Computed values

Crystal; Case; Theory; Remark; Result
H in an interfacial interstitial site of the Ge-on-Si(110) heterostructure; 1.59×10¹⁴ atoms/cm²; r2SCAN; -; "segregation energy relative to bulk silicon 0.05 eV; segregation energy relative to bulk germanium -0.03 eV; partition energy ΔE_part (in Ge relative to in Si) 0.08 eV"
In in place of Si at the interface of WSi2(110) on Si(001); 0.56×10¹⁴ per cm²; r2SCAN; "an idealized interface; this method failed its lab check"; "segregation energy relative to bulk silicon -1.32 eV; E_seg (relative to bulk WSi2) -2.19 eV; change in n-type Schottky barrier height (doped − undoped) -0.03 eV"
O_i at the Si0.5Ge0.5/Si(001) heterointerface; 1.69×10¹⁴ atoms/cm²; r2SCAN; the alloy is an ordered stand-in; "segregation energy relative to bulk silicon -0.09 eV; E_seg (relative to bulk Si0.5Ge0.5) 0.03 eV; impurity energy in bulk Si0.5Ge0.5 relative to bulk silicon -0.12 eV; change in the band discontinuities (Si0.5Ge0.5 minus silicon) 0.06 eV"
NiGe(010)/Ge(001) interface with Sb substituted for Ge; 1.55×10¹⁴ atoms/cm²; r2SCAN; "the reference site may not be converged; a lone dopant may differ; an idealized interface; this method failed its lab check"; "segregation energy relative to bulk germanium -0.93 eV; E_seg (relative to bulk NiGe) -0.42 eV; impurity energy in bulk NiGe relative to bulk germanium -0.51 eV"
interstitial Cu at the Si/Si0.75Ge0.25(001) interface; 1.66×10¹⁴ atoms/cm²; HSE06; the alloy is an ordered stand-in; "E_seg (relative to bulk Si0.75Ge0.25) -0.08 eV; segregation energy relative to bulk silicon -0.02 eV; partitioning energy (bulk Si minus bulk Si0.75Ge0.25) -0.06 eV"